Calculated properties

Re₃Te₄Br (space group P1̄, No. 2) by HSE06 → calculated direct gap Eg^dir 1.27 eV
KAuS₂ (space group P4/mbm, No. 127) by HSE06 → calculated direct gap Eg^dir 2.36 eV
Rb₂TlScBr₆ (space group Fm3̄m, No. 225) by HSE06 → calculated direct gap Eg^dir 3.85 eV
FrBiF₆ (space group Fm3̄m, No. 225) by HSE06 → calculated direct gap Eg^dir 5.75 eV
CaMnCr₂O₆ (space group Amm2, No. 38) by r2SCAN+U → calculated direct gap Eg^dir 2.28 eV
magnesium wolframate (space group Cmcm, No. 63) by r2SCAN → calculated direct gap Eg^dir 5.24 eV [observed: MgWO4 (wolframite, P2/c): band gap = 4.06 eV (direct, optical absorption)]
SbSF (space group Cc, No. 9) by r2SCAN+D4 → calculated direct gap Eg^dir 1.64 eV
Tl₂AgCuI₄ (space group I4̄2m, No. 121) by HSE06 → calculated direct gap Eg^dir 1.80 eV
Ba₂AuCl₂F₃ (space group Cmme, No. 67) by HSE06 → calculated direct gap Eg^dir 3.50 eV
strontium monoxide (space group P6₃/mmc, No. 194) by HSE06 → calculated direct gap Eg^dir 4.02 eV, crystal density 4.25 g/cm^3, energy relative to competing phases 63 meV per atom [observed: SrO (Fm-3m): density = 5.04 g/cm³; SrO (phase not stated): smallest direct gap = 5.79 eV (2 K, at X)]
lithium tetrachlorogallate (space group P2₁/c, No. 14) by HSE06 → calculated direct gap Eg^dir 6.04 eV
CrS (space group Cccm) by HSE06 → calculated direct gap Eg^dir 2.63 eV
ZnBrCl (space group Cmc21) by HSE06+D3 → calculated direct gap Eg^dir 4.94 eV, crystal density 3.71 g/cm^3
BaSrO₂ (space group Fd3̄m, No. 227) by HSE06 → calculated direct gap Eg^dir 3.87 eV, crystal density 5.60 g/cm^3, energy relative to competing phases 23 meV per atom
rubidium calcium trifluoride (space group Pm3̄m, No. 221) by HSE06 → calculated direct gap Eg^dir 8.71 eV, crystal density 3.37 g/cm^3, energy relative to competing phases -18 meV per atom [observed: band gap = 10.8 eV (perovskite, impurity luminescence excitation spectrum), density = 3.429 g/cm³ (cubic perovskite, 298 K, X-ray density)]
CsAsO3 (space group Cmc21) by HSE06 → calculated direct gap Eg^dir 5.38 eV
hafnium carbodiimide (space group I4/mmm, No. 139) by r2SCAN → calculated direct gap Eg^dir 0.81 eV
sodium aluminum hydroxycarbonate (space group Imma, No. 74) by HSE06 → calculated direct gap Eg^dir 7.38 eV
Cs₂TlNbTe₄ (space group Fddd, No. 70) by HSE06 → calculated direct gap Eg^dir 2.23 eV, calculated band gap with SOC 2.18 eV
NaAgTe (space group Pnma, No. 62) by r2SCAN+rVV10 → calculated direct gap Eg^dir 0.92 eV
CeZnAsN (space group P4/nmm, No. 129) by HSE06 → calculated direct gap Eg^dir 0.78 eV
osmium sesquisilicide (space group P4̄c2, No. 116) by HSE06 → calculated direct gap Eg^dir 1.38 eV [observed: Os2Si3 (Ru2Si3 type, orthorhombic, Pbcn): band gap = 2.3 eV (300 K, direct)]
LiCuO2 (space group C2/m) by HSE06 → calculated direct gap Eg^dir 2.81 eV
barium carbodiimide (space group Pnnm, No. 58) by r2SCAN → calculated direct gap Eg^dir 4.45 eV